Crystal & Space group & Case & observed & Theory & Result \\
\hline
GaY$_{2}$N$_{3}$ & Immm, #71 & - & - & B3PW91 & calculated band-gap energy 2.46 eV \\
Sn$_{6}$AuPd$_{8}$ & R$\bar{3}$, #148 & - & - & r2SCAN & average volume of palladium atoms by Bader partitioning 18.8 Å^3; average volume of gold atoms by Bader partitioning 20.9 Å^3; average volume of tin atoms by Bader partitioning 19.8 Å^3 \\
In$_{3}$Cu$_{2}$Ca$_{3}$ & C2/m, #12 & - & - & r2SCAN & Im ε$_{inter}$ at ħω = 3 eV 7.2; Im ε$_{inter}$ at ħω = 5 eV 4.5 \\
V3Mo2 & R-3m & at 12 GPa & - & PET-OMat-S (machine-learned potential) & lowest zone-centre optic mode frequency (negative when imaginary) 211.4 cm-1 \\
HgRuTh & Cmcm, #63 & - & - & r2SCAN & magnitude of e²qQ/h at the Ru site 146 MHz; Ru NQR frequency ν$_{NQR}$ (highest line) 43.2 MHz \\
Gd2S3-type yttrium(III) oxide & Pnma, #62 & - & Y2O3 (Ia-3): band gap = 5.6 eV (approximate) & B3LYP+SOC & calculated smallest valence-to-conduction band gap at the same k-point 4.703 eV \\
SrPbSn2Se4 & P2/m & - & - & r2SCAN+rVV10 shifted to the HSE06 gap & calculated absorption edge offset above E$_{g}$ 0.27 eV; photon energy at which the direct absorption coefficient reaches 10 μm⁻¹ 1.63 eV; coefficient of direct absorption for 589 nm light 29 per μm; ideal solar cell efficiency for a 0.5 μm thick absorber with direct absorption only 14.6 % \\
half-Heusler BiNiY & F$\bar{4}$3m, #216 & (310) surface, spin polarisation off & - & r2SCAN+rVV10 & E$_{surf}$ 1.49 J m-2 \\